Computed values

Ga3VO7 [#160] / r2SCAN, harmonic, at constant volume / molar heat capacity at constant volume at 298 K (harmonic, r²SCAN): 200 J/(mol K)
amorphous In59Zn41 oxide / r2SCAN+rVV10 (remark: a learned potential made the glass) / vibrational entropy at 300 K: 2.79 k_B per atom / ZPE: 58.3 meV/atom
CsBO2 [R-3c] / r²SCAN / entropy of lattice vibrations at 50 K: 21.2 J/(mol K) / entropy of lattice vibrations at 100 K: 46.4 J/(mol K) / entropy of lattice vibrations at 200 K: 80.8 J/(mol K) / entropy of lattice vibrations at 298 K: 105.2 J/(mol K) / entropy of lattice vibrations at 600 K: 158.4 J/(mol K) / entropy of lattice vibrations at 1000 K: 204.0 J/(mol K); vs experimental value: standard entropy = 105.38 J/(mol K) (298.15 K, adiabatic calorimetry)
HfZrTiNi2Pd2As4 [#6] / r²SCAN / E_hull: 25 meV/atom / atomisation energy per atom: 4.97 eV atom⁻¹ / total DOS at the Fermi energy: 0.15 per eV per atom / Sommerfeld constant without mass enhancement: 3.8 mJ/(mol K²) / volumetric mass density: 8.60 g/cm³ / ΔE_f with SOC: -0.816 eV atom⁻¹
CuTi2Sb3 [P-4m2] / PBEsol+DMFT / coefficient of the T-linear term in the electronic heat capacity: 15.168 mJ/(mol K²)
Heusler Ru2HfSn [#225] / r²SCAN / E_hull: 0.0 meV/atom / atomisation energy per atom: 6.24 eV atom⁻¹ / total DOS at the Fermi energy: 0.03 per eV per atom / Sommerfeld constant without mass enhancement: 0.32 mJ/(mol K²) / volumetric mass density: 12.63 g/cm³ / ΔE_f with SOC: -0.685 eV atom⁻¹
Ni7Rh2Cu [P-1] / r²SCAN / E_hull: 23 meV/atom / atomisation energy per atom: 4.71 eV atom⁻¹ / total DOS at the Fermi energy: 0.90 per eV per atom / Sommerfeld constant without mass enhancement: 21.1 mJ/(mol K²) / volumetric mass density: 9.90 g/cm³
LaMnAs2 [#129] / r²SCAN / E_hull: 96 meV/atom / atomisation energy per atom: 4.27 eV atom⁻¹ / total DOS at the Fermi energy: 0.38 per eV per atom / Sommerfeld constant without mass enhancement: 3.56 mJ/(mol K²) / volumetric mass density: 6.47 g/cm³
Ni2In3 [P-3m1] / PBEsol+DMFT / coefficient of the T-linear term in the electronic heat capacity: 4.930 mJ/(mol K²)
Cu2MgO3 [#59] / r²SCAN / molar heat capacity at constant volume at 50 K: 14.4 J/(mol K) / molar heat capacity at constant volume at 100 K: 45.6 J/(mol K) / molar heat capacity at constant volume at 200 K: 94.8 J/(mol K) / molar heat capacity at constant volume at 298 K: 118.8 J/(mol K) / molar heat capacity at constant volume at 600 K: 140.4 J/(mol K) / molar heat capacity at constant volume at 1000 K: 146.4 J/(mol K)
Hf2ZrNi4As4 [#6] / r²SCAN / E_hull: 21 meV/atom / atomisation energy per atom: 5.22 eV atom⁻¹ / total DOS at the Fermi energy: 0.16 per eV per atom / Sommerfeld constant without mass enhancement: 4.1 mJ/(mol K²) / volumetric mass density: 9.33 g/cm³ / ΔE_f with SOC: -0.806 eV atom⁻¹
Sn4Te3Se [P2/c] / r2SCAN+rVV10 / E_hull: 22 meV/atom / atomisation energy per atom: 3.32 eV atom⁻¹ / total DOS at the Fermi energy: 0.004 per eV per atom / Sommerfeld constant without mass enhancement: 0.064 mJ/(mol K²) / volumetric mass density: 6.39 g/cm³ / ΔE_f with SOC: -0.299 eV atom⁻¹
TaTiCo2 [#47], 3 + 3 superlattice / PBEsol+DMFT / coefficient of the T-linear term in the electronic heat capacity: 21.604 mJ/(mol K²)
TiNbO4 [#119], -2% uniaxial strain along [001] / PBEsol+DMFT / coefficient of the T-linear term in the electronic heat capacity: 35.004 mJ/(mol K²)
NiRuSi [#62] / r²SCAN / E_hull: 81 meV/atom / atomisation energy per atom: 5.65 eV atom⁻¹ / total DOS at the Fermi energy: 0.68 per eV per atom / Sommerfeld constant without mass enhancement: 4.80 mJ/(mol K²) / volumetric mass density: 8.75 g/cm³
TiTeS [C2/m] / r2SCAN+rVV10 / E_hull: 52 meV/atom / atomisation energy per atom: 4.65 eV atom⁻¹ / total DOS at the Fermi energy: 0.27 per eV per atom / Sommerfeld constant without mass enhancement: 1.89 mJ/(mol K²) / volumetric mass density: 4.69 g/cm³ / ΔE_f with SOC: -1.150 eV atom⁻¹